| crystal | space group | theory | net moment [μB/formula unit] |
|---|---|---|---|
| TlB₂N₂ | Pmc2₁, No. 26 | r2SCAN+rVV10 | 0.00 |